Simulation summary

C8H5N4NaO4 (P-1), free holes by r2SCAN with spin–orbit coupling (remark: The holes are so heavy that they may hop rather than move in bands, which the calculation assumes) => highest power factor over relaxation time (300 K) 3.7 ×10¹⁰ W/(m K² s), highest power factor over relaxation time (600 K) 4.0 ×10¹⁰ W/(m K² s), highest power factor over relaxation time (900 K) 3.5 ×10¹⁰ W/(m K² s)